Computed values

Li4RuPdGa2 (P-4m2) / r2SCAN / unit cell volume 107.9 Å³ / number of atoms in the cell 8 / volume per atom 13.49 Å³
hexagonal diamond silicon / SCC-DFTB (tight binding) / unit cell volume (4 atoms) 81.48 Å³ / volume per atom 20.37 Å³
orthorhombic MoIrCo2 (Ama2, no. 40) / BEEF-vdW (remark: doubtful) / cell volume V (Z = 4) 206.0 Å³
Ga2CS (P-4m2) / SCAN / unit-cell volume 64.18 Å³ / number of formula units Z 1
Rb3TiF7 (P4/mbm) / PBEsol / cell volume V 382.1 Å³ / number of atoms in the cell 22
tetragonal CuGa4AlTe8 (P-42m, no. 111) / PBEsol / volume of the conventional unit cell (Z = 1) 411.0 Å³
rhombohedral ZnHfO3 (R3c, no. 161) / PBEsol / unit-cell volume (hexagonal axes, 30 atoms) 344.5 Å³ / volume per atom 11.48 Å³
orthorhombic Y2Cd3In3 (Pmmm, no. 47) / r2SCAN / unit cell volume 190.8 Å³ / number of formula units Z 1
monoclinic FeCo4Pd5PtCu (Pm, no. 6) / EAM (force field) / cell volume 157.8 Å³ / number of formula units Z 1 / volume per atom 13.15 Å³
tetragonal ThPt2Al2 (I4/mmm, no. 139) / PBE / volume of the conventional unit cell (10 atoms) 195.1 Å³
orthorhombic Hf2RhPt (Cmcm, no. 63) / r2SCAN / volume of the unit cell (16 atoms) 290.4 Å³
Y2GeO5 (C2/c) / r2SCAN / cell volume (Z = 8) 906.9 Å³ / volume per atom 14.17 Å³